| formula | symmetry | functional | strongest infrared line wavenumber [cm⁻¹] | maximum IR mode intensity [km/mol] | total infrared absorption intensity [km/mol] | highest longitudinal-optic (LO) polar mode frequency [cm⁻¹] |
|---|---|---|---|---|---|---|
| Sr$_{6}$Ru$_{3}$O$_{14}$ | P3 | PBEsol+U | 515 | 2796 | 14446 | 796 |
| orthorhombic FeAlO$_{3}$ | - | r2SCAN+U and HSE06 | 554 | 419 | 4512 | 859 |
| LaP$_{7}$ | P2$_{1}$/c | r2SCAN | 137 | 123 | 1033 | 486 |
| CN | Pnnm | r2SCAN | 1289 | 398 | 1160 | 1413 |
| C$_{9}$H$_{7}$BrCuN$_{3}$O$_{2}$ | P$\bar{1}$ | r2SCAN+rVV10 and r2SCAN | 2858 | 7416 | 13526 | 3249 |
| Na$_{3}$SiO$_{3}$(OH)·H$_{2}$O | P2$_{1}$/c | r2SCAN | 3151 | 2164 | 10957 | 3219 |
| BaAg(SeO4)2 | P-1 | r2SCAN and HSE06 | 781 | 1614 | 5879 | 925 |
| hexagonal perovskite Ru2DyBa3O9 | - | r2SCAN and HSE06 | 604 | 4354 | 16722 | 737 |
| triple perovskite Ba$_{3}$CoNb$_{2}$O$_{9}$ | - | r2SCAN+U and HSE06 | 197 | 5715 | 19301 | 787 |
| InNbO$_{4}$ | Pnc2 | r2SCAN | 510 | 1478 | 7485 | 809 |
| Y$_{2}$MgSe$_{4}$ | Fd$\bar{3}$m | r2SCAN+rVV10 and r2SCAN | 156 | 1273 | 2415 | 292 |
| Ba2AgWO6 | C2/m | r2SCAN and HSE06 | 566 | 2761 | 14021 | 726 |
| BaAuSF | Cmme | r2SCAN | 242 | 340 | 927 | 331 |
| double perovskite NiMnIn$_{2}$O$_{6}$ | - | r2SCAN+U and PBEsol+U | 446 | 1468 | 8130 | 677 |
| Rb5Li6B11O22 | C2 | r2SCAN | 1437 | 3443 | 29314 | 1500 |
| NaCaP$_{3}$O$_{9}$ | P$\bar{1}$ | r2SCAN | 886 | 1542 | 9138 | 1332 |